DFT results

Crystal & Symmetry & Case & Method & Formation energy E$_f$ of the defect with charge -1 for a Fermi level at the top of the valence band [eV] \\
\hline
Bi$_2$ZnZrO$_6$ & R3, No. 146 & Li$_\text{Zn}$ defect, at the allowed chemical potentials that minimize its formation energy & r2SCAN with HSE06 band edges & 1.85 \\